DFT results

According to optB86b-vdW, Ba4Cu3Ge20 in Pm-3n has a unit cell volume (54 atoms) of 1225 Å³. According to GAM, Co4Rh in I4/m has a volume of the conventional unit cell (Z = 2) of 119.5 Å³. At the PW91 level, Au4MgGe in P-6m2 shows a volume of the unit cell of 109.8 Å³ and a number of formula units Z of 1. According to hybrid DFT (HSE06), Be₇Cu₁₆Ge₇PbSe₃₂Si in No. 111 has a conventional cell volume of 1345 Å³ and a number of formula units Z of 1.